{"formula": "amorphous La0.1818Hf0.1818O0.6364", "case": "zirconium substituting for hafnium, arithmetic mean over sites", "xc": "DFT-HSE06", "remark": "this method missed its lab check; a learned potential made the glass; only 1 of 6 sites gave a value", "vertical level above valence band (charge +1 to 0) [eV]": 2.63, "vertical level below conduction band (charge +1 to 0) [eV]": 2.77}
{"formula": "amorphous In0.1429Ga0.1429Zn0.1429O0.5714", "case": "gallium monovacancy, arithmetic mean over sites", "xc": "DFT-HSE06", "remark": "this method missed its lab check; a learned potential made the glass; often inside a band", "vertical level above valence band (charge -2 to -3) [eV]": 3.08, "vertical level below conduction band (charge -2 to -3) [eV]": -0.39}
{"formula": "amorphous Al0.5N0.5", "case": "phosphorus substituting for aluminum, arithmetic mean over sites", "xc": "DFT-HSE06", "remark": "this method missed its lab check in oxides; a learned potential made the glass", "vertical level above valence band (charge +1 to +2) [eV]": 0.01, "vertical level below conduction band (charge +1 to +2) [eV]": 3.53, "vertical level above valence band (charge +1 to 0) [eV]": 2.74, "vertical level below conduction band (charge +1 to 0) [eV]": 0.78, "vertical level above valence band (charge 0 to +1) [eV]": 0.20, "vertical level below conduction band (charge 0 to +1) [eV]": 3.34}
{"formula": "amorphous Al0.25Si0.125O0.625", "case": "tungsten substituting for aluminum, arithmetic mean over sites", "xc": "DFT-HSE06", "remark": "this method missed its lab check; a learned potential made the glass; HSE06 spreads holes too much in silica; often inside a band", "vertical level above valence band (charge 0 to -1) [eV]": 6.15, "vertical level below conduction band (charge 0 to -1) [eV]": -0.42}
{"formula": "amorphous La2Si2O7", "case": "interstitial N, mean over sites", "xc": "DFT-HSE06", "remark": "this method missed its lab check; a learned potential made the glass", "vertical level above valence band (charge +1 to 0) [eV]": 4.58, "vertical level below conduction band (charge +1 to 0) [eV]": 1.24, "vertical level above valence band (charge 0 to +1) [eV]": 0.41, "vertical level below conduction band (charge 0 to +1) [eV]": 5.43, "vertical level above valence band (charge 0 to -1) [eV]": 4.87, "vertical level below conduction band (charge 0 to -1) [eV]": 0.97}
{"formula": "amorphous LaAlO3", "case": "Te on Al's site, mean over sites", "xc": "DFT-HSE06", "remark": "this method missed its lab check; a learned potential made the glass", "vertical level above valence band (charge +3 to +2) [eV]": 4.10, "vertical level below conduction band (charge +3 to +2) [eV]": 1.18, "vertical level above valence band (charge +2 to +1) [eV]": 2.81, "vertical level below conduction band (charge +2 to +1) [eV]": 2.46, "vertical level above valence band (charge 0 to +1) [eV]": 1.23, "vertical level below conduction band (charge 0 to +1) [eV]": 4.04}
{"formula": "amorphous Ta0.2857O0.7143", "case": "scandium substituting for tantalum, arithmetic mean over sites", "xc": "DFT-HSE06", "remark": "this method missed its lab check; a learned potential made the glass", "vertical level above valence band (charge -1 to -2) [eV]": 3.26, "vertical level below conduction band (charge -1 to -2) [eV]": 1.63}
{"formula": "amorphous Si0.4N0.4O0.2", "case": "carbon substituting for silicon, arithmetic mean over sites", "xc": "DFT-HSE06", "remark": "this method missed its lab check in oxides; a learned potential made the glass", "vertical level above valence band (charge 0 to -1) [eV]": 4.46, "vertical level below conduction band (charge 0 to -1) [eV]": 0.22, "vertical level above valence band (charge -1 to 0) [eV]": 1.41, "vertical level below conduction band (charge -1 to 0) [eV]": 3.28}
{"formula": "amorphous La0.4O0.6", "case": "titanium interstitial defect, arithmetic mean over sites", "xc": "DFT-HSE06", "remark": "this method missed its lab check; a learned potential made the glass; only 2 of 5 sites gave a value", "vertical level above valence band (charge +2 to +3) [eV]": 2.25, "vertical level below conduction band (charge +2 to +3) [eV]": 2.53}
{"formula": "amorphous Ga0.4O0.6", "case": "arsenic substituting for gallium, arithmetic mean over sites", "xc": "DFT-HSE06", "remark": "this method missed its lab check; a learned potential made the glass", "vertical level above valence band (charge +1 to +2) [eV]": 0.67, "vertical level below conduction band (charge +1 to +2) [eV]": 3.07, "vertical level above valence band (charge +1 to 0) [eV]": 3.48, "vertical level below conduction band (charge +1 to 0) [eV]": 0.27, "vertical level above valence band (charge 0 to +1) [eV]": 0.28, "vertical level below conduction band (charge 0 to +1) [eV]": 3.47}
{"formula": "amorphous Si0.3636N0.1818O0.4545", "case": "zirconium substituting for silicon, arithmetic mean over sites", "xc": "DFT-HSE06", "remark": "this method missed its lab check in oxides; a learned potential made the glass; HSE06 spreads holes too much in silica; only 3 of 6 sites gave a value", "vertical level above valence band (charge -1 to 0) [eV]": 3.59, "vertical level below conduction band (charge -1 to 0) [eV]": 1.96}
{"formula": "amorphous Si–N (42.9 at.% Si and 57.1 at.% N)", "case": "platinum interstitial defect, arithmetic mean over sites", "xc": "DFT-HSE06", "remark": "this method missed its lab check in oxides; a learned potential made the glass", "vertical level above valence band (charge -1 to 0) [eV]": 2.28, "vertical level below conduction band (charge -1 to 0) [eV]": 1.96}